{"formula": "Mo3WSe8", "sg": "Pm, #6", "xc": "r²SCAN+D3(BJ)", "volume of the conventional unit cell [Å³]": 245.6, "number of formula units Z": 1}
{"formula": "Ti3TaW", "sg": "C2/m", "xc": "r2SCAN meta-GGA", "volume of the conventional unit cell [Å³]": 338.8, "number of atoms in the cell": 20}
{"formula": "BaV4O6", "sg": "P4/mmm", "xc": "SCAN+rVV10", "volume of the conventional unit cell (Z = 1) [Å³]": 119.2, "volume per atom [Å³]": 10.84}
{"formula": "Cd3Zn8", "sg": "C2/m, #12", "xc": "HSE06 hybrid DFT", "volume of the conventional unit cell (Z = 2) [Å³]": 387.4}
{"formula": "ZnBe4O5", "sg": "Cmc21, #36", "xc": "HSEsol", "volume of the conventional unit cell (40 atoms) [Å³]": 300.8}
{"formula": "LiAlHf2O6", "sg": "Pmm2", "xc": "SevenNet-0 (machine-learned potential)", "volume of the conventional unit cell [Å³]": 129.6, "number of atoms in the cell": 10, "volume per atom [Å³]": 12.96}
{"formula": "C11H18O4", "sg": "P-1, #2", "xc": "r²SCAN+rVV10", "volume of the conventional unit cell [Å³]": 528.0, "number of formula units Z": 2}
{"formula": "Ba2CuO2F", "sg": "R-3m, #166", "xc": "HSE06 hybrid DFT", "volume of the conventional unit cell (hexagonal axes) [Å³]": 393.2, "number of atoms in the cell": 18}